Computed values

DFT (r2SCAN) run on Ruddlesden–Popper Ir2Sr3O7 (I4/mmm) finished: mean Bader basin volume V_Bader of Sr = 16.2 Å³, mean Bader basin volume V_Bader of Ir = 11.4 Å³, mean Bader basin volume V_Bader of O = 12.5 Å³
DFT (r2SCAN) run on Mg4ScCa (C2/m) finished: mean Bader basin volume V_Bader of Ca = 17.3 Å³, mean Bader basin volume V_Bader of Sc = 20.2 Å³, mean Bader basin volume V_Bader of Mg = 28.8 Å³
DFT (r2SCAN) run on La3NiAlS7 (P63) finished: mean Bader basin volume V_Bader of La = 20.8 Å³, mean Bader basin volume V_Bader of Ni = 10.7 Å³, mean Bader basin volume V_Bader of Al = 4.9 Å³, mean Bader basin volume V_Bader of S = 27.8 Å³
DFT (r2SCAN) run on MoV8Hf3 (R3m) finished: mean Bader basin volume V_Bader of Hf = 15.9 Å³, mean Bader basin volume V_Bader of V = 15.0 Å³, mean Bader basin volume V_Bader of Mo = 20.9 Å³
DFT (r2SCAN) run on ZnAu6Sr (P4/mmm) finished: mean Bader basin volume V_Bader of Sr = 18.2 Å³, mean Bader basin volume V_Bader of Au = 22.8 Å³, mean Bader basin volume V_Bader of Zn = 11.1 Å³
DFT (r2SCAN) run on ZnPd5Sc3 (P6_3/mcm) finished: mean Bader basin volume V_Bader of Sc = 10.2 Å³, mean Bader basin volume V_Bader of Pd = 20.9 Å³, mean Bader basin volume V_Bader of Zn = 14.4 Å³
r²SCAN+rVV10 run on Ag3KPo2 (C2/m) finished: mean Bader basin volume V_Bader of K = 23.1 Å³, mean Bader basin volume V_Bader of Ag = 21.0 Å³, mean Bader basin volume V_Bader of Po = 42.6 Å³
DFT (r2SCAN) run on BiPd (P2_1/c) finished: mean Bader basin volume V_Bader of Pd = 18.9 Å³, mean Bader basin volume V_Bader of Bi = 24.0 Å³
r²SCAN+rVV10 run on CuLaCaTe2Se (Cmcm) finished: mean Bader basin volume V_Bader of Ca = 15.2 Å³, mean Bader basin volume V_Bader of La = 21.9 Å³, mean Bader basin volume V_Bader of Cu = 16.2 Å³, mean Bader basin volume V_Bader of Te = 40.7 Å³, mean Bader basin volume V_Bader of Se = 32.1 Å³
DFT (r2SCAN) run on Co3CaP2 (C2/m) finished: mean Bader basin volume V_Bader of Ca = 12.6 Å³, mean Bader basin volume V_Bader of Co = 11.4 Å³, mean Bader basin volume V_Bader of P = 17.3 Å³
DFT (r2SCAN) run on RuLaF6 (Fm-3m) finished: mean Bader basin volume V_Bader of La = 19.7 Å³, mean Bader basin volume V_Bader of Ru = 12.4 Å³, mean Bader basin volume V_Bader of F = 16.8 Å³
DFT (r2SCAN) run on Zn5ScCa4 (P4/mmm) finished: mean Bader basin volume V_Bader of Ca = 15.3 Å³, mean Bader basin volume V_Bader of Sc = 13.2 Å³, mean Bader basin volume V_Bader of Zn = 31.2 Å³
DFT (r2SCAN) run on Al4Ru5Zr (P4/mmm) finished: mean Bader basin volume V_Bader of Zr = 12.0 Å³, mean Bader basin volume V_Bader of Ru = 21.4 Å³, mean Bader basin volume V_Bader of Al = 5.5 Å³
DFT (r2SCAN) run on Ag2Mg3La2 (C2/m) finished: mean Bader basin volume V_Bader of La = 27.3 Å³, mean Bader basin volume V_Bader of Mg = 18.6 Å³, mean Bader basin volume V_Bader of Ag = 37.0 Å³
DFT (r2SCAN) run on WIn2Ba3O9 (Immm) finished: mean Bader basin volume V_Bader of Ba = 22.3 Å³, mean Bader basin volume V_Bader of In = 11.1 Å³, mean Bader basin volume V_Bader of W = 8.5 Å³, mean Bader basin volume V_Bader of O = 13.3 Å³
r²SCAN+rVV10 run on C24H32N2O4 (P-1) finished: mean Bader basin volume V_Bader of C = 9.1 Å³, mean Bader basin volume V_Bader of H = 6.5 Å³, mean Bader basin volume V_Bader of O = 14.4 Å³, mean Bader basin volume V_Bader of N = 15.0 Å³
r²SCAN+rVV10 run on RbBS2 (R-3c) finished: mean Bader basin volume V_Bader of Rb = 28.4 Å³, mean Bader basin volume V_Bader of B = 4.8 Å³, mean Bader basin volume V_Bader of S = 36.3 Å³
DFT (r2SCAN) run on InCuAg2F6 (P2_1/c) finished: mean Bader basin volume V_Bader of Ag = 18.9 Å³, mean Bader basin volume V_Bader of Cu = 11.1 Å³, mean Bader basin volume V_Bader of In = 11.2 Å³, mean Bader basin volume V_Bader of F = 12.9 Å³
DFT (r2SCAN) run on Ru4MoSc3 (R-3m) finished: mean Bader basin volume V_Bader of Sc = 9.7 Å³, mean Bader basin volume V_Bader of Mo = 14.7 Å³, mean Bader basin volume V_Bader of Ru = 20.7 Å³
r²SCAN+rVV10 run on FrHfCl14 (P1) finished: mean Bader basin volume V_Bader of Fr = 42.0 Å³, mean Bader basin volume V_Bader of Hf = 11.5 Å³, mean Bader basin volume V_Bader of Cl = 28.9 Å³
r²SCAN+rVV10 run on dibarium nitride (Ba2N) (R-3m) finished: mean Bader basin volume V_Bader of Ba = 42.2 Å³, mean Bader basin volume V_Bader of N = 19.7 Å³
DFT (r2SCAN) run on NaBi3O10P2 (P1) finished: mean Bader basin volume V_Bader of Na = 8.8 Å³, mean Bader basin volume V_Bader of Bi = 18.9 Å³, mean Bader basin volume V_Bader of P = 2.8 Å³, mean Bader basin volume V_Bader of O = 15.4 Å³
DFT (r2SCAN) run on BiInMg6 (P4/mmm) finished: mean Bader basin volume V_Bader of Mg = 11.8 Å³, mean Bader basin volume V_Bader of In = 59.4 Å³, mean Bader basin volume V_Bader of Bi = 53.7 Å³
r²SCAN+rVV10 run on CrCoTe2 (P2_1/c) finished: mean Bader basin volume V_Bader of Co = 13.1 Å³, mean Bader basin volume V_Bader of Cr = 12.4 Å³, mean Bader basin volume V_Bader of Te = 35.0 Å³